First-principles data

At the DFT (r2SCAN) level, Ga3Al2P5 (R3m) shows a volume of the conventional unit cell (hexagonal axes) of 611.5 Å³ and a number of atoms in the cell of 30.
At the r²SCAN+rVV10 level, C$_{11}$H$_{12}$N$_{2}$O$_{2}$ (P$\bar{1}$) shows a unit cell volume (54 atoms) of 483.8 Å³ and a volume per atom of 8.960 Å³.
According to DFT (PBE), Nb7B4C4 (Immm) has a unit-cell volume of 329.1 Å³ and a number of atoms in the cell of 30.
According to DFT (r2SCAN), GeY$_{2}$Zn (Amm2) has a conventional cell volume (Z = 2) of 186.4 Å³.
At the hybrid DFT (HSE06) level, Al$_{3}$AsN$_{2}$ (P3m1) shows a volume of the conventional unit cell (Z = 2) of 165.4 Å³ and a volume per atom of 13.78 Å³.
At the r²SCAN+rVV10 level, S$_{7}$W$_{3}$ (C2) shows a conventional cell volume (Z = 16) of 3187 Å³.
According to GFN1-xTB (tight binding), Al3InP2AsSb (Pmm2) has a cell volume (8 atoms) of 185.8 Å³.
According to DFT (r2SCAN), La3Cu2Zn (Cmmm) has a volume of the unit cell of 299.2 Å³, a number of formula units Z of 2 and a volume per atom of 24.93 Å³.
According to MACE-MPA-0 (machine-learned potential), Cl$_{6}$CsIn$_{2}$La (R3) has a unit cell volume (hexagonal axes) of 1196 Å³, a number of atoms in the cell of 30 and a volume per atom of 39.87 Å³.
At the DFT (r2SCAN) level, OsPS (P2$_{1}$/c) shows a cell volume (Z = 4) of 182.2 Å³ and a volume per atom of 15.18 Å³.
According to DFT (r2SCAN), H$_{5}$LiO$_{6}$Te (P1) has a unit-cell volume of 109.8 Å³ and a number of atoms in the cell of 13.
According to SevenNet-0 (machine-learned potential), CV$_{3}$ (Pnma) has a unit cell volume of 177.5 Å³, a number of atoms in the cell of 16 and a volume per atom of 11.09 Å³.
At the r²SCAN+U level, CaFeO$_{4}$Ru (P2$_{1}$/c) shows a volume of the conventional unit cell of 605.4 Å³ and a number of formula units Z of 8.
At the DFT (r2SCAN) level, AuDyIn (P$\bar{6}$2m) shows a unit cell volume (Z = 3) of 203.4 Å³.
According to PET-OMAD-S (machine-learned potential), wurtzite MgSe (P63mc) has a volume of the conventional unit cell of 104.6 Å³, a number of atoms in the cell of 4 and a volume per atom of 26.15 Å³.
At the r²SCAN+rVV10 level, Ag2PbTe3 (Imm2) shows a cell volume of 406.8 Å³, a number of formula units Z of 2 and a volume per atom of 33.90 Å³.
According to DFT (r2SCAN), Au$_{3}$CsO$_{4}$ (C2/m) has a unit cell volume of 359.8 Å³ and a number of atoms in the cell of 16.
According to MACE-MPA-0 (machine-learned potential), monoclinic HfO2 (P21/c) has a volume of the unit cell of 141.0 Å³ and a number of atoms in the cell of 12.
According to SevenNet-0 (machine-learned potential), Al$_{3}$FeRh$_{2}$ (P4/mmm) has a unit-cell volume of 78.27 Å³ and a number of formula units Z of 1.
At the DFT (PBEsol) level, AlGaInN$_{3}$ (Cm) shows a unit cell volume (12 atoms) of 147.1 Å³.
At the MACE-MPA-0 (machine-learned potential) level, Ba$_{2}$RuSe$_{6}$Sr (R$\bar{3}$) shows a cell volume V (hexagonal axes, Z = 3) of 896.5 Å³ and a volume per atom of 29.88 Å³.
According to DFT (r2SCAN), BaRe2Si2 (Fddd) has a unit cell volume of 856.8 Å³ and a number of atoms in the cell of 40.
At the DFT (PBEsol) level, ThCr2Si2-type As$_{2}$BaRu$_{2}$ shows a cell volume V of 207.1 Å³, a number of formula units Z of 2 and a volume per atom of 20.71 Å³.
According to DFT (r2SCAN), Pd$_{2}$Ti$_{3}$V$_{3}$ (R32) has a unit cell volume (hexagonal axes) of 361.2 Å³ and a number of atoms in the cell of 24.